| crystal | space group | functional | result |
|---|---|---|---|
| Pd2MnSn | Fm-3m | DFT-r2SCAN | vibrational entropy at 50 K 25.2 J/(mol K); vibrational entropy at 100 K 67.2 J/(mol K); vibrational entropy at 200 K 126.8 J/(mol K); vibrational entropy at 298 K 164.8 J/(mol K); vibrational entropy at 600 K 233.2 J/(mol K); vibrational entropy at 1000 K 284.0 J/(mol K) |
| Ca2 In1 Ir2 | Immm | DFT-r2SCAN | energy above the convex hull 12 meV/atom; crystal binding energy relative to isolated atoms 4.71 eV per atom; total density of states (TDOS) at EF 0.36 per eV per atom; γ_band 4.25 mJ/(mol K²); theoretical density 8.75 g/cm^3; formation energy with SOC -0.536 eV per atom |
| Pr2 Tl1 | Pmmn | DFT-r2SCAN | CV,m at 50 K 51.3 J/(mol K); CV,m at 100 K 67.2 J/(mol K); CV,m at 200 K 72.9 J/(mol K); CV,m at 298 K 73.8 J/(mol K); CV,m at 600 K 74.7 J/(mol K); CV,m at 1000 K 74.7 J/(mol K) |
| Ge4 Ir1 La2 Rh3 | P-4m2 | DFT-r2SCAN | energy above the convex hull 0.0 meV/atom; crystal binding energy relative to isolated atoms 5.63 eV per atom; total density of states (TDOS) at EF 0.48 per eV per atom; γ_band 11.2 mJ/(mol K²); theoretical density 9.50 g/cm^3; formation energy with SOC -0.941 eV per atom |
| Ag4 Mg1 Sn1 | Cmmm | DFT-r2SCAN | energy above the convex hull 34 meV/atom; crystal binding energy relative to isolated atoms 2.79 eV per atom; total density of states (TDOS) at EF 0.26 per eV per atom; γ_band 3.66 mJ/(mol K²); theoretical density 8.55 g/cm^3; formation energy with SOC -0.053 eV per atom |
| Al3 Ba1 Br12 | R3c | r2SCAN+rVV10 | energy above the convex hull 83 meV/atom; crystal binding energy relative to isolated atoms 3.30 eV per atom; total density of states (TDOS) at EF 0.78 per eV per atom; γ_band 29.4 mJ/(mol K²); theoretical density 3.05 g/cm^3 |
| Mn7 O48 P12 Ti1 | P1 | r2SCAN+U | energy above the convex hull 85 meV/atom; total density of states (TDOS) at EF 0.27 per eV per atom; γ_band 42.2 mJ/(mol K²); theoretical density 3.33 g/cm^3 |
| Cu3 Mn2 Sb4 | P6_3/mmc | DFT-r2SCAN | energy above the convex hull 90 meV/atom; crystal binding energy relative to isolated atoms 3.16 eV per atom; total density of states (TDOS) at EF 0.27 per eV per atom; γ_band 5.76 mJ/(mol K²); theoretical density 7.78 g/cm^3; formation energy with SOC -0.011 eV per atom |